r²SCAN predicts that AgGaGeS₄ (AGGS) (P1) has a maximum directional lattice thermal conductivity at 300 K from the Boltzmann transport equation with r2SCAN of 0.45 W m⁻¹ K⁻¹.
r²SCAN predicts that chalcopyrite CuGaS2 (I-42d) has a maximum directional lattice thermal conductivity at 300 K from the Boltzmann transport equation with r2SCAN of 12.00 W m⁻¹ K⁻¹.